DFT results

compound; space group; system; method; remark; result
BaSeO3 (barium selenite); P2_1/m; (10-1)-oriented surface, Se termination above 2 O, from the bulk band edges; r²SCAN; -; surface electron affinity (EA) 1.69 eV
Mg5Sb; Cmmm; (100)-oriented surface, d_slab = 8.9 Å; r²SCAN; -; "mean nearest-neighbour (NN) spacing 3.122 Å; film thickness (nucleus to nucleus) 7.098 Å; shortest interatomic distance 3.098 Å"
YTi4Ru5; P4/mmm; -; r²SCAN; -; "N_4d(E_F) of Y in states/(eV·Y atom) 0.30; N_3d(E_F) of Ti in states/(eV·Ti atom) 0.21; N_4d(E_F) of Ru in states/(eV·Ru atom) 0.16"
C4H2OS4; P2_1/c; -; r2SCAN+rVV10 shifted to the HSE06 gap; -; "refractive index in the long-wavelength limit 2.07; electronic contribution to the dielectric constant 4.28; refractive index at 589 nm 2.15; long-wavelength birefringence 0.420; birefringence at a wavelength of 589 nm 0.489; ν_d 15"
NiCu4Au2; I4/mmm; -; r²SCAN; -; bulk resistivity times mean free path along the axis where the product is largest 10.7 ×10⁻¹⁶ Ω m²
NaRbTe; F-43m; -; LDA; -; conduction-band effective mass 0.25 m_0
CoHfNiB metallic glass (atomic ratio Co:Hf:Ni:B = 56:10:6:28); -; -; r²SCAN; "a learned potential made the glass; this method failed its lab check"; vibrational thermal conductivity at 300 K 0.67 W/(m·K)
t-ZrO2(100)/cubic CdTe(110) heterojunction; -; -; r2SCAN+rVV10 with HSE06 band edges; -; "band offset VBM(ZrO2) − VBM(CdTe) -2.41 eV; band offset CBM(ZrO2) − CBM(CdTe) 1.99 eV"
BaZnCr2O8; R-3; -; r²SCAN; -; "phonon cutoff frequency 992 cm⁻¹; frequency of the uppermost LO branch as q → 0 988 cm⁻¹; average phonon wavenumber 389 cm⁻¹; θ_D (from mean phonon frequency) 746 K; width of the largest phonon bandgap 427 cm⁻¹; zero-point energy 72.3 meV/atom"
HfSc3Co2; Fmm2; -; CHGNet 0.3.0 (machine-learned potential); -; V/N 18.4 A^3/atom
Ca2Rh3PdSn4; P-4m2; -; r²SCAN; -; "closest Rh–Sn contact distance 2.57 Å; closest Pd–Sn contact distance 2.63 Å; closest Ca–Sn contact distance 3.43 Å"
Ba4Sr3In; P4/mmm; -; r²SCAN; -; DOS at E_F 0.52 per eV per atom
Li3BiMg2O6; Fddd; -; r2SCAN+rVV10; -; "m*_DOS,e 0.64 m_0; hole density-of-states effective mass 4.96 m_0; minimum energy separation to the next conduction band for states near the CBM 0.65 eV; lightest principal electron mass 0.61 m_0; largest principal value of the conduction-band effective mass tensor 0.76 m_0; energy of the lowest opposite-spin conduction state above the conduction band minimum 0.00 eV"
MgIn9Bi2; P4/mmm; -; r²SCAN; -; crystal density 7.53 g cm⁻³
Al5InP2As4; P3m1; under uniaxial strain of -1% in the [1-100] direction; HSE; -; strain averaged over the two transverse directions 0.240 %
Sc4Sb2PTe; P4/mmm; -; mBEEF; -; V/N 23.8 A^3/atom
YGeSe; P4/nmm; -; r²SCAN; -; "plasma energy ħω_p 5.30 eV; Fermi velocity v_F (rms) 8.68 ×10⁵ m/s; ρ_0 × λ 18.1 ×10⁻¹⁶ Ω m²; minimum plasma energy ħω_p 0.94 eV; ħω_p (max) 6.46 eV; product of bulk resistivity and mean free path (ρ_0λ) along the optimal axis 12.4 ×10⁻¹⁶ Ω m²"
MgFeAlO4; Imma; -; r2SCAN+U; -; computed band gap 3.12 eV
Cs2YBi; Cmcm; -; r²SCAN; -; "crystal density 3.73 g cm⁻³; signed distance to the hull of all other phases (positive above) 125 meV/atom; atomisation energy per atom 2.39 eV per atom; total density of states (TDOS) at E_F 0.90 per eV per atom"
Sr2Ag6Zn; P-3m1; -; r²SCAN; -; "closest Ag–Zn contact distance 2.72 Å; closest Sr–Ag contact distance 3.22 Å"
ordered Hf1.5Zr0.5Ag; P4mm; -; r²SCAN; -; heat of formation -0.10 eV per atom
ZrNb(PO4)3; R3c; -; r²SCAN; -; "largest component of the Pockels tensor 2.71 pm/V; maximum electro-optic figure of merit n³r 14.4 pm/V; max. EO figure of merit n³r/ε_r (ε_r parallel to the field) 1.41 pm/V"
Fm-3m BaS(100) on R-3m BaNiF6(10-10); -; -; r2SCAN+rVV10; -; "ideal work of separation 1.43 J/m2; shortest interfacial contact distance 2.48 Å; interface dipole barrier -3.13 eV"
LaPtGe2; Cmcm; -; r²SCAN; -; "superconducting gap Δ 0.14 meV; superconducting gap spread 56 %; λ_L 55 nm; SC coherence length (ξ) 650 nm; renormalized Sommerfeld coefficient γ_0(1 + λ_ep) 5.0 mJ/(K² mol of formula units); N(E_F) for both spins 0.35 per eV per atom"